DFT results

compound  space group  case  functional  remark  result
rhombohedral Mg₁₄AlCr₃O₄₈C₁₄  No. 146  -  r2SCAN  -  enthalpy of formation -2.2 eV/atom
monoclinic dilithium naphthalenedicarboxylate  No. 14  -  r²SCAN+SOC  -  VB spin splitting 0.00 meV; linear spin-splitting coefficient for holes 0.00 eV Å; conduction-band spin splitting 0.00 meV; spin-splitting parameter α of the conduction band 0.00 eV Å
Ag2In2SiSe6  Cc  holes  r²SCAN+SOC  The undoped crystal's own electrons and holes change the coefficient by 10 μV/K or more up to 10¹⁸ per cm³ at 900 K, and the second set's often at heavier doping and lower temperature too. Those values hang on the gap, and on giving electrons and holes the same relaxation time. r2SCAN usually makes a gap too narrow. HSE06 gives these bands a gap of 1.41 eV  (S²σ/τ)_max at T = 300 K 6.1 ×10¹⁰ W/(m K² s); (S²σ/τ)_max at T = 600 K 15 ×10¹⁰ W/(m K² s); (S²σ/τ)_max at T = 900 K 22 ×10¹⁰ W/(m K² s)
trigonal Sr₂TeI₂  No. 164  -  PET-OMAD-S+D3(BJ) (machine-learned potential)  -  enthalpy of formation -1.9 eV/atom
tetragonal Be₂Na₄K₂O₅  No. 136  Ba dopant on a K site, growth conditions giving the lowest defect formation energy  r²SCAN with HSE06 band edges  further charges may be stable  formation energy with the Fermi level at midgap -0.32 eV
Mg2Hg2SSe3  R3m  -  HSE06  -  atomic volume 27 Å³ per atom
tetragonal AlInSrTe₄  No. 125  -  r²SCAN+rVV10  -  first moment of the normalized strontium partial phonon density of states 89 cm^-1; first moment of the normalized indium partial phonon density of states 117 cm^-1; first moment of the normalized aluminum partial phonon density of states 275 cm^-1; first moment of the normalized tellurium partial phonon density of states 97 cm^-1
Hf6NbAl5  Cmmm  -  r2SCAN  -  volume-specific absorption cross-section σ_abs/V of a small sphere in H₂O (400–700 nm) 13 μm²/μm³; volume-specific absorption cross-section σ_abs/V of a small sphere in H₂O (700–1350 nm) 4.2 μm²/μm³
BaGaH5  P21  electrons  r²SCAN+SOC  -  Seebeck coefficient S at T = 300 K and doping concentration 1e+18 cm⁻³ -518 μV/K; Seebeck coefficient S at T = 300 K and doping concentration 1e+19 cm⁻³ -321 μV/K; Seebeck coefficient S at T = 300 K and doping concentration 1e+20 cm⁻³ -140 μV/K; Seebeck coefficient S at T = 300 K and doping concentration 1e+21 cm⁻³ -27 μV/K
orthorhombic CuIrCo₂Zr₈  No. 21  -  r2SCAN  -  d ln μ/d ln V of the magnetic moment μ 5.95
tetragonal BaLiN(001) slab  No. 131  -  r2SCAN  -  vacuum work function 2.5 eV
tetragonal NbW₂Sb  No. 131  constrained to the Ta₂NbSb lattice  r2SCAN  -  bulk resistivity at room temperature 32 μΩ cm
monoclinic NdSBr(100) slab  No. 14  terminated by Br over Nd, from the bulk band edges  HSE06  4f levels left out  surface ionisation energy 7.0 eV
orthorhombic ZnIrRhSc  No. 47  -  r2SCAN  -  number of electrons in occupied 3d states per Zn atom 10; centroid of the occupied Zn 3d PDOS (EF = 0) -6.82 eV
trigonal Nb₁₈OsTi₅O₃₆  No. 143  -  r²SCAN+U  -  atomic volume 13 Å³ per atom
Ta2RhIrSn2  Pm  -  r2SCAN  -  nearest-neighbour Rh–Sn distance 2.65 Å; nearest-neighbour Ta–Ir distance 2.66 Å; nearest-neighbour Ir–Sn distance 2.67 Å; nearest-neighbour Ta–Rh distance 2.67 Å